DFT results

Task: estimate the DFT-r2SCAN result for γ′-tetrairon nitride (Pm-3m, no. 221).
Answer: unit cell volume (Z = 1) 54.50 Å³

Q: What does MACE-MPA-0 (machine-learned potential) give for YMnSiN (P4/nmm)?
A: The conventional cell volume is 111.6 Å³ and the number of atoms in the cell is 8.

Q: What does DFT-PBEsol give for MoSi (P4/nmm, no. 129)?
A: The unit cell volume is 55.08 Å³ and the number of atoms in the cell is 4.

Q: What does DFT-HSE06 give for Al₂Fe₃Si₃ (P-1, no. 2)?
A: The unit cell volume (16 atoms) is 188.1 Å³.

Task: estimate the SevenNet-0 (machine-learned potential) result for Hf3TiO8 (I-42m).
Answer: conventional cell volume 264.7 Å³ and number of atoms in the cell 24

Q: What does DFT-r2SCAN give for Ga₂(SeO₄)₃ (gallium selenate) (R-3, no. 148)?
A: The volume of the conventional unit cell (hexagonal axes, 102 atoms) is 1388 Å³ and the volume per atom is 13.61 Å³.

Task: estimate the PET-MAD-S 1.6 (machine-learned potential) result for W (tungsten) (Im-3m, no. 229).
Answer: unit cell volume (2 atoms) 31.88 Å³

Q: What does SevenNet-0 (machine-learned potential) give for ZnBeGeSiAs₄ (I-4, no. 82)?
A: The unit cell volume is 340.2 Å³ and the number of atoms in the cell is 16.

Q: What does DFT-HSE06 give for rhombohedral perovskite cesium germanium iodide?
A: The volume of the conventional unit cell (hexagonal axes, Z = 3) is 674.9 Å³.

Q: What does DFT-r2SCAN give for TiAlBiPbO₆ (R3m, no. 160)?
A: The volume of the unit cell (hexagonal axes, Z = 3) is 359.7 Å³.

Q: What does DFT (LDA) give for WTaAl2 (P4/mmm)?
A: The unit-cell volume is 61.76 Å³ and the number of formula units Z is 1.

Task: estimate the r²SCAN+rVV10 result for ZnAc₂Rb₂Te₅ (C2/m, no. 12).
Answer: unit cell volume (Z = 4) 1627 Å³ and volume per atom 40.67 Å³